Simulation summary

Crystal	Symmetry	Functional	Reflectance R at λ = 633 nm [%]	Absolute reflectance anisotropy between polarizations at 633 nm [points]	CIELAB a* − b*
Sr2Nd4Y2Bi4O6Te	I4/mmm, no. 139	r²SCAN	43	25	38